Simulation summary

Crystal & Space group & Theory & Remark & Result \\
\hline
ZrNiAl & P$\bar{6}$2m, #189 & DFT-PBEsol & - & magnetic moment 0.00 μB/formula unit \\
ZnBeS$_{2}$ & I$\bar{4}$2d, #122 & HSE06+D3 & - & magnetic moment 0.00 μB per formula unit \\
RhOF & Pmmn, #59 & r2SCAN+D4 & - & magnetic moment 0.00 μB per formula unit \\
KHf$_{2}$TiN$_{4}$ & Pm, #6 & DFT-r2SCAN & the magnetic order is undecided & net magnetic moment per formula unit 0.00 μB \\